Computed values

revPBE+D3 run on Heusler Ni2MnSn (Fm-3m) (remark: D3 may have made this false) finished: spin moment of Ni = 0.25 μB, spin moment of Mn = 3.48 μB
r2SCAN+rVV10 run on AuSnPSe3 (P-1) finished: energy above hull = 133 meV/atom, cohesive energy = 3.30 eV/atom, density = 6.04 g/cm³, formation energy with spin-orbit coupling = -0.140 eV/atom
r²SCAN run on Ba4SrSb3O12 (Im-3m) finished: volume = 15.3 Å³/atom
r2SCAN+rVV10 run on AlP3N3Cl9 (Pmn21) finished: electrons per atom (filled shells, Cl 3p) = 5.3, band centre from the valence band top (filled shells, Cl 3p) = -2.10 eV
r²SCAN run on NiCu3 (Pnma) finished: permittivity at 633 nm (ε1) = -13, permittivity at 633 nm (ε2) = 20
r²SCAN run on Pd4Pt7Sb (C2/m) finished: formation energy = -0.10 eV/atom
r²SCAN run on MnNi14Cu (P4/mmm) finished: electrons per atom (filled shells, Mn 3d) = 5.7, band centre from the Fermi level (filled shells, Mn 3d) = -2.69 eV, electrons per atom (filled shells, Ni 3d) = 8.8, band centre from the Fermi level (filled shells, Ni 3d) = -2.30 eV, electrons per atom (filled shells, Cu 3d) = 9.7, band centre from the Fermi level (filled shells, Cu 3d) = -3.04 eV
r²SCAN run on GaxB1−xP (x = 0.969) (F-43m), substitutionally disordered alloy finished: formation energy = -0.51 eV/atom
r²SCAN run on Li8N2Te (I41md) finished: nearest neighbours (Li–N) = 1.97 Å, nearest neighbours (Li–Te) = 2.76 Å
r2SCAN+rVV10 with HSE06 band edges run on PbS (111)/GaGeTe (0001) stack finished: valence offset (film less substrate) = 0.530 eV
r²SCAN run on PrAl3(BO3)4 (C2/c) finished: elastic constant (C44) = 73.9 GPa, elastic constant (C55) = 104 GPa, elastic constant (C66) = 108 GPa, elastic constant (C15) = 28.4 GPa, elastic constant (C25) = 46.7 GPa, elastic constant (C35) = 37.3 GPa
HSE06 run on Bi2SiO5 (C2/c) finished: calculated least direct gap = 4.27 eV, calculated band gap with spin-orbit coupling = 3.73 eV, calculated least direct gap with spin-orbit coupling = 3.77 eV
r²SCAN run on Ca3Ag3Sb2As (P-62m) (remark: metallic, and in good metals electrons carry most of the heat) finished: bulk over shear modulus = 1.67, longitudinal sound speed = 4.19 km/s, transverse sound speed = 2.42 km/s, mean sound speed = 2.68 km/s, Debye temperature = 278 K, minimum lattice thermal conductivity = 0.61 W/(m K)
r²SCAN run on double perovskite NaLa2TaO6 finished: formation energy = -3.35 eV/atom
DD-PBE0 run on ScIn2AlN4 (R-3m), +2.4% (0001) biaxial strain finished: calculated smallest direct gap = 2.492 eV
r²SCAN run on Mg6RhPd2 (P-3m1) finished: permittivity at 633 nm (ε1) = -8.1, permittivity at 633 nm (ε2) = 12